First-principles data

We ran r2SCAN on stannite-type Cu2HgSnTe4 and found that its net moment per formula unit is 0.00 μB.
We ran r2SCAN on Fe$_8$N$_7$ (No. 160) and found that its net moment per formula unit is 0.00 μB.
When AlFe (No. 11) is calculated with r2SCAN, the net moment per formula unit is 0.00 μB.
We ran PBE on Mn3Co2Si3 (Pn-3m) and found that its net moment per formula unit is 3.00 μB.
When Cr$_3$O$_{12}$Y$_2$ (No. 70) is calculated with r²SCAN+U, the net moment per formula unit is 0.00 μB.
When KCO2F (Cm) is calculated with HSE06, the net moment per formula unit is 0.00 μB.
We ran r2SCAN on C$_5$NbTa$_4$ (No. 194) and found that its net moment per formula unit is 0.00 μB.
We ran r2SCAN on Ga$_4$Mn$_3$PdY$_2$ (No. 115) (remark: another spin order may be lower) and found that its net moment per formula unit is 11.42 μB.
When Y2AgCd (P4/mmm) is calculated with r2SCAN, the net moment per formula unit is 0.00 μB.
When NbSeI (R3m) is calculated with r²SCAN+rVV10, the net moment per formula unit is 0.50 μB.
We ran r2SCAN on Ti2NbC (C2/m) and found that its net moment per formula unit is 0.00 μB.
When Cr$_2$O$_5$Sn (No. 166) is calculated with r²SCAN+U+rVV10, the net moment per formula unit is 0.00 μB.
We ran r2SCAN on MnV$_2$ (No. 164) and found that its net moment per formula unit is 0.00 μB.
We ran r2SCAN on CsBaF3 (Cmcm) and found that its net moment per formula unit is 0.00 μB.
We ran BEEF-vdW on Co$_4$Rh (No. 87) and found that its net moment per formula unit is 7.59 μB.
We ran r2SCAN on O$_5$V$_2$ (No. 14) and found that its net moment per formula unit is 0.00 μB.
When Cu$_3$K$_8$O$_8$ (No. 12) is calculated with r2SCAN, the net moment per formula unit is 0.00 μB.
We ran r2SCAN on KBaVO3 (Cmce) and found that its net moment per formula unit is 0.00 μB.
We ran HSE06 on GaGeMn$_6$ (No. 187) and found that its net moment per formula unit is 25.30 μB.
We ran r²SCAN+rVV10 on BaF$_2$ (No. 164) and found that its net moment per formula unit is 0.00 μB.
When O$_5$RbSc$_3$ (No. 63) is calculated with r2SCAN, the net moment per formula unit is 0.00 μB.
When Ba3MnO4 (P21) is calculated with r²SCAN+rVV10, the net moment per formula unit is 0.00 μB.
We ran r2SCAN on Mg$_3$SSe$_2$ (No. 164) and found that its net moment per formula unit is 0.00 μB.
When CSiThW$_2$ (No. 63) is calculated with r2SCAN, the net moment per formula unit is 0.00 μB.